Task: estimate the r2SCAN result for the (10-11) surface of Zr4Al3 in P6/mmm.
Answer: work function Φ 3.80 eV

Q: What does r2SCAN with HSE06 band edges give for a vacant Bi site in monoclinic BiTeO4 in C2 (4c lattice site at (0.23, 0.51, 0.1) in reduced coordinates) (remark: further charges may be stable)?
A: The number of unpaired spins in charge state +1 is 0.00, the number of unpaired spins in charge state 0 is 1 and the number of unpaired spins in charge state -1 is 0.00.

Q: What does r2SCAN give for Nb4W4Mo3 in C2/m?
A: The minimum niobium–molybdenum bond distance d_min is 2.73 angstrom, the shortest W–W distance is 2.74 angstrom, the minimum tungsten–molybdenum bond distance d_min is 2.75 angstrom and the shortest Nb–Nb distance is 2.78 angstrom.

Task: estimate the rev-vdW-DF2 result for orthorhombic tellurium dioxide in P212121.
Answer: net magnetic moment μ 0.00 μB per atom

Task: estimate the r2SCAN result for a CrB-type ThCo(110) slab (outermost layer Th, subsurface Co).
Answer: specific surface energy 1.63 J/m2

Task: estimate the r2SCAN result for rhombohedral AgBiIn4S8 in R3m (temp. 300 K).
Answer: cubic anharmonicity of the forces at classical thermal amplitudes as a percentage of the harmonic term 20, percent of heat-carrying phonon scattering due to four-phonon processes 12 and Wigner coherence term as a percentage of total κ_L 13

Task: estimate the PBEsol+D3 result for orthorhombic SrCaSnO4 in Pmc21.
Answer: mixing energy relative to Ca2SnO4 and Sr2SnO4 in the Pbam structure 8.351 meV atom⁻¹

Task: estimate the r2SCAN result for tetragonal GdAgOSe in P4/nmm.
Answer: net magnetic moment μ 1.75 μB per atom

Q: What does r2SCAN+U+rVV10 give for rhombohedral Cs3Rb3VI8 in R-3m?
A: The V_zz at the Cs nucleus is 5.70 ×10²¹ V/m², the quadrupole asymmetry parameter for cesium is 0.95, the modulus of the cesium nuclear quadrupole coupling e²Qq/h is 0.473 MHz, the highest NQR transition frequency for Cs is 0.091 MHz, the V_zz at the Rb nucleus is 2.88 ×10²¹ V/m² and the quadrupole asymmetry parameter for rubidium is 0.49.

Task: estimate the r2SCAN+rVV10 with HSE06 band edges result for Se vacancy in orthorhombic Sb2Se3 in Pnma (site 4c at 0.21 0.25 0.31, in the growth that favours it most) (remark: further charges may be stable).
Answer: E_form (E_F at midgap) 0.75 eV

Q: What does HSE06 give for KPt3AlO8 in Cm?
A: The calculated energy gap is 2.99 eV.

Task: estimate the PBEsol result for PtAg in R-3m (on the lattice of PtPd).
Answer: calculated energy gap 0.00 eV

Task: estimate the r2SCAN result for monoclinic CaCr2Se4 in P2/m.
Answer: E_f -1.23 eV/atom

Q: What does r2SCAN give for monoclinic Cs2Al2Sb2S in C2/m?
A: The minimum optical phonon frequency ω_min at the Γ point (imaginary modes negative) is 47.14 cm⁻¹, the average ε_∞ is 6.252 and the polarization-averaged long-wavelength refractive index is 2.500.

Task: estimate the BEEF-vdW result for KZnN3O6 in R3.
Answer: calculated energy gap 2.40 eV

Q: What does r2SCAN give for cubic Y2AgAl in Fm-3m?
A: The ε_2 at 0.5 eV excluding the intraband (Drude) term is 55, the ε_2 at 0.75 eV excluding the intraband (Drude) term is 34, the ε_2 at 1 eV excluding the intraband (Drude) term is 17, the ε_2 at 1.25 eV excluding the intraband (Drude) term is 23, the ε_2 at 1.5 eV excluding the intraband (Drude) term is 24 and the ε_2 at 2 eV excluding the intraband (Drude) term is 14.

Q: What does r2SCAN+rVV10 give for triclinic TlAg2OsCl8 in P-1?
A: The average on-site plus induced spin moment μ_s per Os is 3 μB.

Q: What does r2SCAN shifted to the HSE06 gap give for rhombohedral Sc6SeO12 in R-3?
A: The n(0) is 2.03, the optical dielectric constant is 4.13, the RI at 589 nm is 2.07, the optical anisotropy Δn in the long-wavelength limit is 0.033, the Δn(589 nm) is 0.034 and the Abbe value is 38.

Q: What does OFR2 give for a neutral Sb-on-Ga antisite in GaAl2P2Sb in Imm2 (30-atom cell, from the pure elements) (remark: doubtful: it includes the strain energy of another functional's geometry)?
A: The formation energy E_f is 2.02 eV.

Q: What does r2SCAN give for Sc2Pt3Sn in P-3m1?
A: The unscreened intraband plasma energy is 3.86 eV, the energy of the lowest plasmon mode is 12.78 eV, the localized surface plasmon resonance quality factor −ε_1/ε_2 at 633 nm is 0.54, the opaque-surface solar absorptance α_sol is 37 %, the VLT (10 nm film) is 44 % and the spectral width of the indefinite-permittivity range is 0.00 eV.

Q: What does r2SCAN give for ScTaCoRu in F-43m?
A: The ε_2 at 3 eV excluding the intraband (Drude) term is 22 and the ε_2 at 5 eV excluding the intraband (Drude) term is 16.

Q: What does r2SCAN+rVV10 give for triclinic Li3BiO(OH)4·2H2O in P-1?
A: The 1s-projected electron count per H site in the occupied bands is 0.3 and the H 1s-band center vs. VBM (occupied states) is -6.44 eV.

Q: What does r2SCAN give for rhombohedral YNiAl4Ge2 in R-3m?
A: The V_zz at the Ge nucleus is -0.06 ×10²¹ V/m², the quadrupole asymmetry parameter for germanium is 0.00, the modulus of the germanium nuclear quadrupole coupling e²Qq/h is 0.287 MHz and the highest NQR transition frequency for Ge is 0.048 MHz.

Task: estimate the r2SCAN result for rhombohedral AgAl6 in R-3m.
Answer: abs. cross section per particle volume (small sphere in water, 400–700 nm) 3.8 μm²/μm³ and abs. cross section per particle volume (small sphere in water, 700–1350 nm) 1.0 μm²/μm³